Computed values

monoclinic C4H7N3O4S [P2_1/c, #14] by r2SCAN+rVV10 shifted to the HSE06 gap → refractive index at 589 nm (at 24° from a) 1.67, refractive index at 589 nm (along b) 1.74, refractive index at 589 nm (at 47° from c) 1.83